First-principles data

Task: estimate the CHGNet 0.3.0+D3(BJ) (machine-learned potential) result for YScAlN₃ (I4mm, no. 107).
Answer: volume of the unit cell 140.0 Å³ and number of formula units Z 2

Task: estimate the PBEsol result for In₂Al₃P₃S₃ (Pmm2, no. 25).
Answer: cell volume 252.2 Å³ and number of atoms in the cell 11

Task: estimate the r²SCAN result for zircon-type GdVO₄.
Answer: unit cell volume (24 atoms) 330.0 Å³

Task: estimate the PBE result for TaTiRe2 (P2/m).
Answer: cell volume (4 atoms) 63.21 Å³

Q: What does r2SCAN+SOC give for Ca₂PdAu₃In₂ (P3m1, no. 156)?
A: The unit-cell volume (Z = 1) is 173.1 Å³.

Task: estimate the SevenNet-0 (machine-learned potential) result for Pd₄NiCuSn₂ (Pmmm, no. 47).
Answer: volume of the unit cell (Z = 1) 124.9 Å³

Q: What does PBEsol give for In₃AlN₃Sb (Pmm2, no. 25)?
A: The cell volume V (8 atoms) is 142.7 Å³ and the volume per atom is 17.83 Å³.

Task: estimate the HSEsol result for ZnAs (Pbca, no. 61).
Answer: volume of the conventional unit cell (16 atoms) 304.2 Å³